With mBEEF, we obtain for FeGa₃Ir₄La₂ (P4̄m2, #115) (remark: not the ground state) a density of states within about 0.2 eV of the Fermi level of 0.640 states/eV per atom, a spin polarisation near the Fermi level of -33.79 % and a largest spin moment on one atom of 3.063 μB.
Calculations on CaCu₂Zn₂ (I4/mmm, #139) with HSEsol yield a density of states within about 0.2 eV of the Fermi level of 0.385 states/eV per atom.
Calculations on Ir2Ag3Cu2 (C2/m) (on the lattice of Co2Ag3Cu2) with r²SCAN yield a density of states within about 0.2 eV of the Fermi level of 0.810 states/eV per atom.
With PBEsol, we obtain for Ga₅N₂P₂Sb (R3m, #160) (remark: doubtful) a density of states within about 0.2 eV of the Fermi level of 0.209 states/eV per atom.
Calculations on BaNi₂P₂ (I4/mmm, #139) (biaxial ε∥ = +3.6%, (001) plane) with HSE06 yield a density of states within about 0.2 eV of the Fermi level of 0.481 states/eV per atom, an energy relative to the unstrained cell of 26.74 meV/atom and a mean in-plane stress, positive in tension of 5.947 GPa.
With r²SCAN, we obtain for SrIrRhB2 (I-4m2) a density of states within about 0.2 eV of the Fermi level of 0.121 states/eV per atom.
With PBEsol, we obtain for Ta2W3Ga (Cmmm) (on the lattice of Ta2W3Sn) a density of states within about 0.2 eV of the Fermi level of 0.671 states/eV per atom.
With TPSS, we obtain for C₂PSeTi₄ (P6̄m2, #187) a density of states within about 0.2 eV of the Fermi level of 0.409 states/eV per atom.
With PBEsol, we obtain for Ni₄SbZr (F4̄3m, #216) (biaxial ε∥ = +1.2%, (001) plane) a density of states within about 0.2 eV of the Fermi level of 0.640 states/eV per atom, a spin polarisation near the Fermi level of -32.50 %, a largest spin moment on one atom of 0.255 μB, an energy relative to the unstrained cell of 2.115 meV/atom and a mean in-plane stress, positive in tension of 2.094 GPa.
Calculations on Pd₃S₂Se₃Te (P3m1, #156) with r²SCAN+rVV10 yield a density of states within about 0.2 eV of the Fermi level of 0.415 states/eV per atom.
With HSE06, we obtain for CRu₂YZn₂ (P4/mmm, #123) a density of states within about 0.2 eV of the Fermi level of 0.320 states/eV per atom, a shear modulus (Hill average) of 91.41 GPa, a Young's modulus (Hill average) of 232.5 GPa, an elastic constant C11 of 384.4 GPa, an elastic constant C12 of 96.28 GPa and an elastic constant C13 of 91.72 GPa.
With PBEsol, we obtain for AuFe₄Zr (F4̄3m, #216) (biaxial ε∥ = -1.5%, (001) plane) a density of states within about 0.2 eV of the Fermi level of 1.028 states/eV per atom, a spin polarisation near the Fermi level of -45.77 %, a largest spin moment on one atom of 1.946 μB, an energy relative to the unstrained cell of 5.912 meV/atom and a mean in-plane stress, positive in tension of -4.720 GPa.